Simulation summary

Formula  Space group  Functional  Result
tungsten disulfide  #194  PET-OMat-S+D3(BJ) (machine-learned potential)  unit cell volume (6 atoms) 105.8 Å³
Sb$_2$Se$_2$Te  #166  r2SCAN+D3(BJ)  unit cell volume (hexagonal axes) 432.3 Å³; number of formula units Z 3; volume per atom 28.82 Å³
TaMoCo3Si  P63mc  r²SCAN  cell volume 146.2 Å³; number of formula units Z 2; volume per atom 12.18 Å³
NbNi$_4$Ti$_3$  #107  HSE06  unit-cell volume 216.7 Å³; number of formula units Z 2; volume per atom 13.54 Å³